DFT results

r2SCAN meta-GGA gives Ir2SbAsS2 (P21, #4) (+6.75% shear, axes [100] and [010]) a calculated E_gap of 1.30 eV.